Simulation summary

| crystal | space group | case | method | remark | result |
|---|---|---|---|---|---|
| CsRb(OCN)2 | Pma2 | - | DFT (r2SCAN) | with a line 95% as strong at 121 cm⁻¹ | position of the strongest Raman peak between 120 and 400 cm⁻¹ 156 1/cm |
| cubic barium chloride | - | window: 120 400 | DFT-PBEsol | - | position of the strongest Raman peak between 120 and 400 cm⁻¹ 163 1/cm; Raman efficiency of the most intense line between 120 and 400 cm⁻¹ 217.5 10⁻⁹ per cm and steradian; differential Raman cross-section per unit volume summed over all non-LO lines between 120 and 400 cm⁻¹ 217.5 10⁻⁹ per cm and steradian; area of the dominant Raman band in the 120–400 cm⁻¹ window normalised to the whole-spectrum area 100 %; highest zone-centre vibrational wavenumber excluding the longitudinal-optical (LO) shift 163 1/cm |